HSE gives Al2 Mo1 Ti2 (C2/m, no. 12) a volume of the unit cell of 158.2 Å³, a number of formula units Z of 2 and a volume per atom of 15.82 Å³.
BEEF-vdW predicts that IrSn4 (P3121) has a volume of the unit cell (15 atoms) of 366.9 Å³.
DFT-LDA gives Al2 N1 P1 (P3m1, no. 156) a volume of the unit cell (Z = 1) of 58.32 Å³.
r²SCAN+rVV10 gives Rb1 Te3 Tl1 Zr1 (P21/m, no. 11) a volume of the unit cell of 420.7 Å³, a number of atoms in the cell of 12 and a volume per atom of 35.06 Å³.
SevenNet-0 (machine-learned potential) predicts that Al1 Ga1 Sb2 (P3m1, no. 156) has a volume of the unit cell of 120.9 Å³, a number of formula units Z of 1 and a volume per atom of 30.21 Å³.
r²SCAN predicts that reidite (ZrSiO4) (I41/a) has a volume of the unit cell of 236.5 Å³ and a number of atoms in the cell of 24.
GGA-PBEsol gives In4Ga2P3Sb3 (Cm) a volume of the unit cell (24 atoms) of 664.2 Å³ and a volume per atom of 27.67 Å³.
r²SCAN+D3(BJ) gives B1 sodium bromide a volume of the unit cell of 204.7 Å³ and a number of formula units Z of 4.
rMS-RPBEl gives CaNi2GaSi (I4mm) a volume of the unit cell of 162.3 Å³, a number of formula units Z of 2 and a volume per atom of 16.23 Å³.
r²SCAN predicts that C16 Lu7 Nb8 Sr1 (P-1, no. 2) has a volume of the unit cell of 409.0 Å³ and a number of atoms in the cell of 32.
OFR2 predicts that Cr1 Mo3 Nb2 (R-3m, no. 166) has a volume of the unit cell (hexagonal axes, Z = 3) of 288.5 Å³.
r²SCAN+D4 gives Hf1 Pt1 S2 Se2 (P-3m1, no. 164) a volume of the unit cell (Z = 1) of 136.3 Å³ and a volume per atom of 22.71 Å³.
r²SCAN gives Ba1 O6 Pb2 Sr1 (Pmn21, no. 31) a volume of the unit cell of 306.2 Å³, a number of formula units Z of 2 and a volume per atom of 15.31 Å³.
r²SCAN predicts that Al3 La2 Ru1 (R-3m, no. 166) has a volume of the unit cell (hexagonal axes) of 375.3 Å³ and a number of formula units Z of 3.
HSEsol predicts that Al3 S1 Se1 Te1 (P1, no. 1) has a volume of the unit cell (Z = 2) of 316.9 Å³ and a volume per atom of 26.41 Å³.
r²SCAN predicts that CsPdRu2O8 (C2/m) has a volume of the unit cell (Z = 2) of 405.1 Å³.